First-principles data

| crystal | space group | case | method | remark | result |
|---|---|---|---|---|---|
| tetragonal Sr5Bi2O2 (strontium bismuth oxide) | P4/mmm, #123 | at 300 K | r2SCAN+rVV10 | - | frequency below which heat is carried in 100 nm grains (50%) 57 cm-1; frequency below which heat is carried in 100 nm grains (90%) 150 cm-1 |
| cubic Mn-Ir-Zn-Ga compound MnIrZnGa | F-43m, #216 | - | r2SCAN | - | energy of formation -0.36 eV/atom |
| monoclinic ZrAl3 (zirconium trialuminide) | C2/m, #12 | neutral zirconium on the aluminum site (site 3 of 3), 32-atom cell | r2SCAN | - | mean outward shift of the defect site's first shell of neighbours 0.037 Å; largest shift of a host atom 0.091 Å |
| beta-yttrium borohydride | - | - | r2SCAN | - | electronic permittivity 2.69; ionic permittivity 2.36; refractive index 1.64; birefringence 0.000; reflectance below the gap 0.059; electronic polarisability 14.3 Å³ per formula unit |
| Ba2MgAs2 | Cmc21 | - | r2SCAN + spin-orbit coupling | The undoped crystal's own electrons and holes change the coefficient by 10 μV/K or more up to 10¹⁸ per cm³ at 900 K, and the second set's often at heavier doping and lower temperature too. Those values hang on the gap, and on giving electrons and holes the same relaxation time. r2SCAN usually makes a gap too narrow. HSE06 gives these bands a gap of 1.40 eV | undoped Seebeck coefficient (a, 600 K) -355 μV/K; undoped Seebeck coefficient (a, 900 K) -313 μV/K; undoped Seebeck coefficient (b, 600 K) -174 μV/K; undoped Seebeck coefficient (b, 900 K) -127 μV/K; undoped Seebeck coefficient (c, 600 K) -338 μV/K; undoped Seebeck coefficient (c, 900 K) -326 μV/K |
| orthorhombic Zr-Be compound ZrBe | Cmcm, #63 | - | r2SCAN | - | elastic constant (C11) 149 GPa; elastic constant (C12) 72.7 GPa; elastic constant (C13) 87.5 GPa; elastic constant (C22) 183 GPa; elastic constant (C23) 68.1 GPa; elastic constant (C33) 192 GPa |
| tetragonal ordered Mo0.75W0.25S3 | P4, #75 | - | TM | doubtful: it includes the strain energy of another functional's geometry | energy of formation -0.34 eV/atom |
| rhombohedral ordered MgBr0.5Cl1.5 | R-3m, #166 | native magnesium interstitial, in the growth that favours it most | r2SCAN+rVV10 with HSE06 band edges | further charges may be stable | formation energy with Fermi level at valence band top (charge +2) -6.75 eV; formation energy with Fermi level at valence band top (charge +1) -1.72 eV; formation energy with Fermi level at valence band top (charge 0) 4.04 eV |
| C9H14F5PSe | P-1 | - | r2SCAN+rVV10 | - | hole mass (along a) 1.4 m_e; hole mass (at 13° from the normal to the ac plane) 36 m_e |
| Al5C3N | P63mc | - | r2SCAN | - | nearest neighbours (Al–N) 1.84 Å; nearest neighbours (Al–C) 1.89 Å |
| tetragonal PbZrO4 (lead zirconium oxide) | I41/a, #88 | - | r2SCAN | - | field gradient Vzz (Pb) 22.9 ×10²¹ V/m²; field gradient's asymmetry (Pb) 0.00; field gradient Vzz (Zr) 3.25 ×10²¹ V/m²; field gradient's asymmetry (Zr) 0.00; quadrupole coupling size (Zr) 13.8 MHz; highest NQR line (Zr) 4.15 MHz |
| trigonal Cs6OSe2 | P-3m1, #164 | - | RS-DDH | - | calculated smallest direct gap 3.393 eV |
| triclinic ordered SbTeSe0.25S0.75 | P1, #1 | - | PBEsol | - | bulk modulus 23 GPa |
| triclinic Cu5Cr2O10 (copper chromium oxide) | P-1, #2 | - | r2SCAN+U | - | nearest neighbours (Cr–O) 1.63 Å; nearest neighbours (Cu–O) 1.89 Å |
| rhombohedral CsYSe2 (cesium yttrium selenide) | R-3m, #166 | on the lattice of CsLaSe2 | PBEsol | - | static permittivity 16.1 |
| Mg2Sn(110) (Fm-3m) covered by CeO2(110) (Fm-3m) | - | - | r2SCAN+rVV10 | - | work of separation 1.77 J/m²; shortest distance across 1.96 Å; interface dipole -0.72 eV |
| Ba3Mg7Ge4 | C2/m | - | r2SCAN | - | unscreened plasma energy of free electrons 1.94 eV; least unscreened plasma energy over polarisations 1.41 eV; lowest plasmon 11.50 eV; sunlight absorbed by an opaque piece 49 %; daylight through a 10 nm film 24 %; width of hyperbolic range 0.00 eV |
| tetragonal InVO4 (indium vanadate) | I41/a, #88 | - | vdW-DF3-opt1 | - | lowest optical phonon at the zone centre (negative if imaginary) 128.1 cm⁻¹ |
| orthorhombic Y-Ru-Zn compound Y3Ru2Zn3 | Cmcm, #63 | - | r2SCAN | - | states at the Fermi level per eV per atom of its element (Y 4d) 0.70; states at the Fermi level per eV per atom of its element (Ru 4d) 0.60; states at the Fermi level per eV per atom of its element (Zn 3d) 0.014 |
| hexagonal Mn3Sn2Ge (manganese tin germanide) | P6/mmm, #191 | (10-11) surface, outermost layer half a plane of Mn, subsurface Sn | r2SCAN | - | moment within spheres of topmost atoms (Mn) 3.91 μB |
| orthorhombic Li4GeO4 (lithium orthogermanate) | Cmcm, #63 | fluorine-for-oxygen substitution, site 8f at 0 0.2 0.51, in the growth that favours it most | r2SCAN with HSE06 band edges | - | formation energy with Fermi level at valence band top (charge +1) -1.94 eV; formation energy with Fermi level at valence band top (charge 0) 2.36 eV; formation energy with Fermi level at valence band top (charge -1) 6.84 eV |
| orthorhombic Sc-Cu-Ga compound Sc6Cu2Ga | Immm, #71 | - | r2SCAN | - | plasma frequency 1.41 eV; rms Fermi velocity 1.33 ×10⁵ m/s; resistivity times mean free path 37.5 ×10⁻¹⁶ Ω m²; lowest plasma frequency 1.37 eV; highest plasma frequency 1.43 eV; resistivity times mean free path along best axis 36.9 ×10⁻¹⁶ Ω m² |
| CaFe2O4-type BaDy2O4 | - | - | r2SCAN | - | electrons per atom (filled shells, Ba 5p) 5.9; band centre from the valence band top (filled shells, Ba 5p) -10.66 eV; electrons per atom (filled shells, Dy 5d) 1.3; band centre from the valence band top (filled shells, Dy 5d) -1.92 eV; electrons per atom (filled shells, O 2p) 5.0; band centre from the valence band top (filled shells, O 2p) -1.31 eV |
| SrIrO3 | Cmcm | - | r2SCAN | - | energy of formation -1.85 eV/atom |
| orthorhombic SrLu2O4 (strontium lutetium oxide) | Cmcm, #63 | - | r2SCAN | - | electron density of states mass 0.70 m_e; effective density of conduction states at 300 K 1.5e+19 per cm³; distance to the next conduction band 0.32 eV; hole mass 2.3 m_e; hole density of states mass 4.0 m_e; effective density of valence states at 300 K 2e+20 per cm³ |
| LiMgIn | P3m1 | - | r2SCAN | - | width of the hyperbolic range of photon energy 0.00 eV; chroma C* 8; lightness L* 87; redness a* -2; yellowness b* -8; least plasma energy over polarisations 4.88 eV |
| Zn2GaSn | I-42d | - | r2SCAN | - | mean Bader charge (Zn) 0.06 e; mean Bader charge (Ga) -0.06 e; mean Bader charge (Sn) -0.07 e |
| cubic BaSrMgWO6 | F-43m, #216 | - | r2SCAN | - | bulk modulus 140 GPa |
| trigonal Y-Pt-Pd-Sn compound Y2Pt3PdSn2 | P3m1, #156 | - | PET-OMAD-S (machine-learned potential) | - | shear modulus (Hill average) 51.89 GPa; Young's modulus (Hill average) 137.4 GPa; elastic constant C11 211.3 GPa; elastic constant C12 118.3 GPa; elastic constant C13 80.57 GPa; elastic constant C33 196.9 GPa |
| tetragonal Ti-Ni compound Ti5Ni3 | P4/mmm, #123 | - | r2SCAN+rVV10 | - | shear modulus 59 GPa; Young's modulus 156 GPa |
| Nb2Rh3Zn | P4/mmm | - | r2SCAN | - | field gradient Vzz (Nb) -0.15 ×10²¹ V/m²; field gradient's asymmetry (Nb) 0.00; quadrupole coupling size (Nb) 1.17 MHz; highest NQR line (Nb) 0.195 MHz; field gradient Vzz (Zn) -0.40 ×10²¹ V/m²; field gradient's asymmetry (Zn) 0.00 |
| trigonal HgCd2SSe2 | P3m1, #156 | - | PBEsol+D3 | without LO-TO splitting | top optical phonon 283 cm-1 |